Simulation summary

hexagonal K<sub>2</sub>SiF<sub>6</sub> in P6<sub>3</sub>mc by DFT (r2SCAN) → Raman shift of the strongest line 649 cm-1, percentage of the total Raman spectral area in the strongest line 64, scattering efficiency per unit path length and solid angle of the strongest Raman peak 15 ×10⁻⁹ per cm per sr, total Raman efficiency S<sub>tot</sub> 23 ×10⁻⁹ per cm per sr, average electronic contribution to the dielectric constant 1.91
AgInSnSe4 in I-4 by r2SCAN+rVV10 and r2SCAN → Raman shift of the strongest line 167 cm-1, percentage of the total Raman spectral area in the strongest line 37, scattering efficiency per unit path length and solid angle of the strongest Raman peak 11000 ×10⁻⁹ per cm per sr, total Raman efficiency S<sub>tot</sub> 29000 ×10⁻⁹ per cm per sr, average electronic contribution to the dielectric constant 7.87